r²SCAN+rVV10 run on CaHfSe3 in P63/mmc finished: interband contribution to ε_2 at 3 eV = 8.1, interband contribution to ε_2 at 5 eV = 7.0
r2SCAN meta-GGA run on NiMn2S4 in Fd-3m, #227 finished: interband contribution to ε_2 at 3 eV = 8.5, interband contribution to ε_2 at 5 eV = 4.4
r2SCAN meta-GGA run on α-ThSi2-type LaGe2 finished: interband contribution to ε_2 at 0.5 eV = 90, interband contribution to ε_2 at 0.75 eV = 47, interband contribution to ε_2 at 1 eV = 36, interband contribution to ε_2 at 1.25 eV = 32, interband contribution to ε_2 at 1.5 eV = 28, interband contribution to ε_2 at 2 eV = 18
r2SCAN meta-GGA run on Ba3ZnGa4 in Pmmn, #59 finished: interband contribution to ε_2 at 3 eV = 13, interband contribution to ε_2 at 5 eV = 5.4
r2SCAN meta-GGA run on Zr2Pd3Ga4 in Cmce, #64 finished: interband contribution to ε_2 at 0.5 eV = 88, interband contribution to ε_2 at 0.75 eV = 55, interband contribution to ε_2 at 1 eV = 43, interband contribution to ε_2 at 1.25 eV = 32, interband contribution to ε_2 at 1.5 eV = 22, interband contribution to ε_2 at 2 eV = 16
r2SCAN meta-GGA run on Zr2AlB2 in Cmmm, #65 finished: interband contribution to ε_2 at 0.5 eV = 35, interband contribution to ε_2 at 0.75 eV = 27, interband contribution to ε_2 at 1 eV = 25, interband contribution to ε_2 at 1.25 eV = 25, interband contribution to ε_2 at 1.5 eV = 22, interband contribution to ε_2 at 2 eV = 17
r2SCAN meta-GGA run on GdHg in Pm-3m finished: interband contribution to ε_2 at 3 eV = 9.8, interband contribution to ε_2 at 5 eV = 5.6
r²SCAN+rVV10 run on Y4SnTe3 in I4/mmm, #139 finished: interband contribution to ε_2 at 0.5 eV = 11, interband contribution to ε_2 at 0.75 eV = 5.5, interband contribution to ε_2 at 1 eV = 3.3, interband contribution to ε_2 at 1.25 eV = 4.3, interband contribution to ε_2 at 1.5 eV = 5.1, interband contribution to ε_2 at 2 eV = 8.4
r2SCAN meta-GGA run on Fe3Co3Ni2 in Immm, #71 finished: interband contribution to ε_2 at 0.5 eV = 24, interband contribution to ε_2 at 0.75 eV = 20, interband contribution to ε_2 at 1 eV = 28, interband contribution to ε_2 at 1.25 eV = 31, interband contribution to ε_2 at 1.5 eV = 25, interband contribution to ε_2 at 2 eV = 20
r²SCAN+rVV10 run on Sr2GaSbAs in P21/m, #11 finished: interband contribution to ε_2 at 0.5 eV = 2.6, interband contribution to ε_2 at 0.75 eV = 2.1, interband contribution to ε_2 at 1 eV = 3.6, interband contribution to ε_2 at 1.25 eV = 4.9, interband contribution to ε_2 at 1.5 eV = 9.2, interband contribution to ε_2 at 2 eV = 5.3
r2SCAN meta-GGA run on CaCu5In2 in Immm finished: interband contribution to ε_2 at 3 eV = 7.0, interband contribution to ε_2 at 5 eV = 4.5
r²SCAN+rVV10 run on La4Te3 in I-43d, #220 finished: interband contribution to ε_2 at 0.5 eV = 71, interband contribution to ε_2 at 0.75 eV = 90, interband contribution to ε_2 at 1 eV = 44, interband contribution to ε_2 at 1.25 eV = 27, interband contribution to ε_2 at 1.5 eV = 18, interband contribution to ε_2 at 2 eV = 5.4
r2SCAN meta-GGA run on Ca2NiCuSn4 in Amm2 finished: interband contribution to ε_2 at 3 eV = 16, interband contribution to ε_2 at 5 eV = 6.6
r2SCAN meta-GGA run on Li7Sn2 in Cmmm, #65 finished: interband contribution to ε_2 at 3 eV = 12, interband contribution to ε_2 at 5 eV = 4.8
r2SCAN meta-GGA run on Rh3BSb in P-1, #2 finished: interband contribution to ε_2 at 0.5 eV = 48, interband contribution to ε_2 at 0.75 eV = 50, interband contribution to ε_2 at 1 eV = 43, interband contribution to ε_2 at 1.25 eV = 31, interband contribution to ε_2 at 1.5 eV = 29, interband contribution to ε_2 at 2 eV = 21
r2SCAN meta-GGA run on Ag5Zn2Al in Pbam, #55 finished: interband contribution to ε_2 at 0.5 eV = 57, interband contribution to ε_2 at 0.75 eV = 32, interband contribution to ε_2 at 1 eV = 20, interband contribution to ε_2 at 1.25 eV = 10, interband contribution to ε_2 at 1.5 eV = 11, interband contribution to ε_2 at 2 eV = 13
r2SCAN meta-GGA run on RhInSb in F-43m, #216 finished: interband contribution to ε_2 at 3 eV = 8.4, interband contribution to ε_2 at 5 eV = 10
r2SCAN meta-GGA run on V5CoIr4 in P4/mmm, #123 finished: interband contribution to ε_2 at 0.5 eV = 78, interband contribution to ε_2 at 0.75 eV = 50, interband contribution to ε_2 at 1 eV = 29, interband contribution to ε_2 at 1.25 eV = 28, interband contribution to ε_2 at 1.5 eV = 32, interband contribution to ε_2 at 2 eV = 33
r2SCAN meta-GGA run on Ca2MgIr2Sn3 in Cm, #8 finished: interband contribution to ε_2 at 3 eV = 11, interband contribution to ε_2 at 5 eV = 7.2
r2SCAN meta-GGA run on Sr2AgSn5 in I4mm, #107 finished: interband contribution to ε_2 at 3 eV = 9.4, interband contribution to ε_2 at 5 eV = 5.8
r2SCAN meta-GGA run on TmCu2Si2 in I4/mmm finished: interband contribution to ε_2 at 3 eV = 16, interband contribution to ε_2 at 5 eV = 9.9
r2SCAN meta-GGA run on CaSc2Au4Al in R-3m finished: interband contribution to ε_2 at 0.5 eV = 48, interband contribution to ε_2 at 0.75 eV = 57, interband contribution to ε_2 at 1 eV = 54, interband contribution to ε_2 at 1.25 eV = 38, interband contribution to ε_2 at 1.5 eV = 24, interband contribution to ε_2 at 2 eV = 17
r2SCAN meta-GGA run on Mg3PdIn3 in P63/mmc, #194 finished: interband contribution to ε_2 at 3 eV = 7.8, interband contribution to ε_2 at 5 eV = 2.7
r2SCAN meta-GGA run on Mg2NbIr5B2 in P4/mbm finished: interband contribution to ε_2 at 3 eV = 19, interband contribution to ε_2 at 5 eV = 12